Calculations on Li_Mg in Na6MgS4 [P63mc] with r2SCAN with HSE06 band edges yield a full width at half maximum of the emission band at 300 K for electron capture at charge 0 of 0.52 eV.

Calculations on W_V in palmierite-type Ba3V2O8 with r2SCAN with HSE06 band edges (remark: further charges may be stable) yield a PL FWHM (300 K, hole capture, initial charge 0) of 0.69 eV.

With r2SCAN with HSE06 band edges, we obtain for V_Mg in tilasite (CaMg(AsO4)F) a full width at half maximum of the emission band at 300 K for electron capture at charge -1 of 0.82 eV.

Calculations on F_O in BiMgVO5 [P21/c] (Wyckoff position 4e at (0.24, 0.03, 0.98)) with r2SCAN with HSE06 band edges (remark: further charges may be stable) yield a PL FWHM (300 K, hole capture, initial charge 0) of 0.67 eV.

With r2SCAN with HSE06 band edges, we obtain for V_Ga in corundum-type Ga2O3 a full width at half maximum of the emission band at 300 K for electron capture at charge -2 of 0.70 eV.

Calculations on Fe_i in rhombohedral YOF with r2SCAN with HSE06 band edges (remark: further charges may be stable) yield a full width at half maximum of the emission band at 300 K for electron capture at charge +2 of 0.62 eV.

With r2SCAN with HSE06 band edges, we obtain for Al_Sn in Mg6SnO8 [Fm-3m] (remark: further charges may be stable; The perfect crystal gains by a distortion that a defect or a carrier set off in another calculation, so it is probably unstable at 0 K, and these numbers are for the undistorted form) a full width at half maximum of the emission band at 300 K for electron capture at charge 0 of 0.80 eV.

With r2SCAN with HSE06 band edges, we obtain for La_Al in YAG (Y3Al5O12) [Ia-3d] (16a (0, 0, 0)) (remark: further charges may be stable) a full width at half maximum of the emission band at 300 K for electron capture at charge +1 of 0.78 eV.

With r2SCAN with HSE06 band edges, we obtain for Ta_Ti in ZnTiF6 [R-3] (remark: further charges may be stable; Its formation energy is below zero at every Fermi level, so either the crystal takes up this defect in bulk, or a competing phase that would limit it isn't listed) a PL FWHM (300 K, hole capture, initial charge 0) of 0.70 eV.

With r2SCAN with HSE06 band edges, we obtain for C_N in MgGa2GeN4 [I-42m] a PL FWHM (300 K, hole capture, initial charge -1) of 0.47 eV.

With r2SCAN with HSE06 band edges, we obtain for Li on Sr's site in K2SrP4O12 [I-4] (remark: further charges may be stable) a full width at half maximum of the emission band at 300 K for electron capture at charge 0 of 0.92 eV.

Calculations on Ca vacancy in Ca3MgO4 [Cmmm] (site 2a at 0 0 0) with r2SCAN with HSE06 band edges (remark: further charges may be stable) yield a full width at half maximum of the emission band at 300 K for electron capture at charge -1 of 0.69 eV.

With r2SCAN with HSE06 band edges, we obtain for H_O in baddeleyite (ZrO2) (Wyckoff position 4e at (0.43, 0.17, 0.66)) a PL FWHM (300 K, hole capture, initial charge 0) of 0.59 eV.

With r2SCAN with HSE06 band edges, we obtain for Pb_Bi in sillenite Bi12TiO20 a full width at half maximum of the emission band at 300 K for electron capture at charge 0 of 0.55 eV.

Calculations on Re_W in ordered WSe0.5S1.5 [Pm] (Wyckoff position 1b at (0.49, 0.5, 1.0)) with r2SCAN+rVV10 with HSE06 band edges yield a PL FWHM (300 K, hole capture, initial charge 0) of 0.20 eV.

With r2SCAN with HSE06 band edges, we obtain for N vacancy in ZnGa3ON3 [P1] (site 1a at 0.15 0.33 0.44) (remark: further charges may be stable) a full width at half maximum of the emission band at 300 K for electron capture at charge +3 of 0.56 eV.

Calculations on Al_i in MgO with HSE06 hybrid DFT (remark: further charges may be stable) yield a PL FWHM (300 K, hole capture, initial charge +2) of 0.98 eV.

Calculations on interstitial N in AlN [Fm-3m] with r2SCAN with HSE06 band edges yield a full width at half maximum of the emission band at 300 K for electron capture at charge 0 of 0.81 eV.

With r2SCAN with HSE06 band edges, we obtain for Al_Si in clinoenstatite (MgSiO3) [P21/c] (Wyckoff position 4e at (0.05, 0.16, 0.82)) a full width at half maximum of the emission band at 300 K for electron capture at charge 0 of 0.74 eV.

Calculations on V_Sc in Rb2TbScTe4 [P2/m] with r2SCAN+rVV10 with HSE06 band edges (remark: further charges may be stable) yield a full width at half maximum of the emission band at 300 K for electron capture at charge -2 of 0.28 eV.

Calculations on Cr_Cd in HgCd2Te2Se [Cmc21] with r2SCAN+rVV10 with HSE06 band edges yield a full width at half maximum of the emission band at 300 K for electron capture at charge +1 of 0.23 eV.

Calculations on Li_i in Li2PdO2 [Immm] with r2SCAN with HSE06 band edges (remark: further charges may be stable) yield a PL FWHM (300 K, hole capture, initial charge 0) of 0.58 eV.

With r2SCAN with HSE06 band edges, we obtain for Li_Sr in BaSr4Au2O8 [I4/mmm] (remark: further charges may be stable) a full width at half maximum of the emission band at 300 K for electron capture at charge 0 of 0.52 eV.

Calculations on Pb on Zn's site in ZnInGaO4 [R3m] with r2SCAN with HSE06 band edges (remark: further charges may be stable) yield a PL FWHM (300 K, hole capture, initial charge +1) of 0.59 eV.